{"compound": "Ag4Se2S", "space_group": "No. 12", "method": "r2SCAN", "average Bader charge of Ag [e]": 0.36, "average Bader charge of Se [e]": -0.33, "average Bader charge of S [e]": -0.77}
{"compound": "ZnVP2O7", "space_group": "No. 2", "method": "r2SCAN+U", "average Bader charge of Zn [e]": 1.45, "average Bader charge of V [e]": 1.61, "average Bader charge of P [e]": 3.89, "average Bader charge of O [e]": -1.55}
{"compound": "Sr3Rh3P", "space_group": "C2/m", "method": "r2SCAN", "average Bader charge of Sr [e]": 1.28, "average Bader charge of Rh [e]": -1.09, "average Bader charge of P [e]": -0.57}
{"compound": "CuGa(SO4)2", "space_group": "No. 12", "method": "r2SCAN", "average Bader charge of Cu [e]": 0.80, "average Bader charge of Ga [e]": 2.16, "average Bader charge of S [e]": 4.12, "average Bader charge of O [e]": -1.40}
{"compound": "Sc3Mg2", "space_group": "P4/mmm", "method": "r2SCAN", "average Bader charge of Sc [e]": 0.69, "average Bader charge of Mg [e]": -0.89}
{"compound": "Sr5LaTe6", "space_group": "No. 12", "method": "r2SCAN+rVV10", "average Bader charge of Sr [e]": 1.45, "average Bader charge of La [e]": 1.67, "average Bader charge of Te [e]": -1.49}
{"compound": "C12H24S4", "space_group": "No. 4", "method": "r2SCAN+rVV10", "average Bader charge of C [e]": -0.05, "average Bader charge of H [e]": 0.03, "average Bader charge of S [e]": -0.05}
{"compound": "Sr4PdO6", "space_group": "No. 167", "method": "r2SCAN", "average Bader charge of Sr [e]": 1.57, "average Bader charge of Pd [e]": 1.31, "average Bader charge of O [e]": -1.27}